CaGeH (R-3m); linear response in PBEsol; electron-phonon coupling strength: 0.31
AcThBiSb (R3m); linear response in PBEsol; electron-phonon coupling strength: 0.25
Pb<sub>3</sub>Tl (Pm-3m); linear response in PBEsol; electron-phonon coupling strength: 1.06
GeRhSr<sub>2</sub> (P4/nmm); linear response in PBEsol; electron-phonon coupling strength: 0.15
Mg2IrH3 (P4/mmm); linear response in r2SCAN; electron-phonon coupling strength: 0.28
Si<sub>2</sub>SrZn (Cmcm); linear response in PBEsol; electron-phonon coupling strength: 0.48
H<sub>6</sub>MgNaPd (F-43m); linear response in PBEsol; electron-phonon coupling strength: 1.91
DyIr3B2 (P6/mmm, #191); linear response in r2SCAN; electron-phonon coupling strength: 1.00
C<sub>2</sub>NbZr (P6<sub>3</sub>/mmc); linear response in PBEsol; electron-phonon coupling strength: 1.16
AlLi<sub>2</sub>Zn (F-43m); linear response in r2SCAN; electron-phonon coupling strength: 0.32
AcH<sub>3</sub>Rh (Pm-3m); linear response in PBEsol; electron-phonon coupling strength: 0.60
BRuSr (P4/nmm); linear response in PBEsol; electron-phonon coupling strength: 0.33
HfReTc (Imma); linear response in PBEsol; electron-phonon coupling strength: 1.25
S<sub>2</sub>ScY<sub>3</sub> (P4mm); linear response in PBEsol; electron-phonon coupling strength: 0.39
LaPPd (P6<sub>3</sub>/mmc); linear response in PBEsol; electron-phonon coupling strength: 0.19
Li2AgB (P-3m1); linear response in r2SCAN; electron-phonon coupling strength: 0.41
Zr6BiSb (Pm-3); linear response in PBEsol; electron-phonon coupling strength: 1.29
Y2B3C2 (Cmmm); linear response in r2SCAN; electron-phonon coupling strength: 0.53
YIr2BeSi (I4mm); linear response in PBEsol; electron-phonon coupling strength: 0.34
CaSn<sub>3</sub> (Pm-3m); linear response in PBEsol; electron-phonon coupling strength: 0.38